Calculations on LiSCN (Pnma) with r2SCAN yield a cell volume V of 241.3 Å³ and a number of formula units Z of 4.
Calculations on Pd2Hf (I4/mmm) with PBEsol yield a cell volume V (Z = 2) of 98.94 Å³.